Computed values

MnOs2F12 (P-1) | r²SCAN+U+rVV10 | unit-cell volume 197.7 Å³ | number of formula units Z 1
Cs2TiPo3O12 (R-3m) | DFT-r2SCAN | unit-cell volume (hexagonal axes, Z = 3) 890.5 Å³ | volume per atom 16.49 Å³